First-principles data

DFT (PBEsol) predicts that the Y-Cr-Al compound Y$_2$Cr$_3$Al in R-3m, no. 166 has a volume of the conventional unit cell (hexagonal axes) of 303.4 Å³ and a number of atoms in the cell of 18.
DFT (PBEsol) gives ordered In$_{0.75}$Al$_{0.25}$N in R3m, no. 160 a volume of the conventional unit cell (hexagonal axes, 24 atoms) of 340.7 Å³.
DFT (PBE) predicts that rubidium molybdenum sulfide (RbMo3S3) in P63/m, #176 has a volume of the unit cell of 328.0 Å³ and a number of atoms in the cell of 14.
PET-OMAD-S (machine-learned potential) predicts that the lanthanum tantalum oxide LaTaO$_4$ in Cmc2$_1$, no. 36 has a unit cell volume (24 atoms) of 338.3 Å³.
r2SCAN+rVV10 predicts that NiSnF8 in P-1 has a cell volume of 242.8 Å³ and a number of formula units Z of 2.
r2SCAN+rVV10 predicts that ZrCo2Ge in Immm has a unit cell volume of 109.0 Å³ and a number of atoms in the cell of 8.
r2SCAN meta-GGA predicts that the zirconium lead sulfide Zr$_5$Pb$_3$S in P6$_3$/mcm, no. 193 has a cell volume V (18 atoms) of 392.6 Å³ and a volume per atom of 21.81 Å³.
PET-OMAD-S (machine-learned potential) predicts that the Ca-Cu-Ga compound CaCu$_6$Ga$_2$ in P4/mmm, no. 123 has a unit-cell volume (9 atoms) of 131.1 Å³.
DFT (PBE) gives LiSrP in P63/mmc a cell volume of 133.7 Å³ and a number of formula units Z of 2.
r2SCANh gives Zn$_2$Ge$_2$PAs$_3$ in C2, no. 5 a unit cell volume of 347.8 Å³ and a number of formula units Z of 2.
r2SCAN meta-GGA predicts that AgTaCl7 in P-1 has a unit-cell volume of 521.3 Å³, a number of atoms in the cell of 18 and a volume per atom of 28.96 Å³.
PET-OMat-S (machine-learned potential) gives the Nb-W compound NbW$_4$ in C2/m, no. 12 a unit-cell volume of 165.2 Å³ and a number of formula units Z of 2.